First-principles data

Formula & Space group & Method & States at the Fermi level [per eV per atom] \\
\hline
tetragonal Ta$_2$RuB$_2$ & P4/mnc, #128 & r²SCAN & 0.44 \\
orthorhombic Fe$_2$Pd$_6$Sb & Fmmm, #69 & r²SCAN & 0.39 \\
tetragonal YCu$_2$Au$_4$ & I4/mmm, #139 & r²SCAN & 0.46 \\
monoclinic La$_6$AsSe$_2$S$_3$ & C2/m, #12 & r²SCAN+rVV10 & 0.49 \\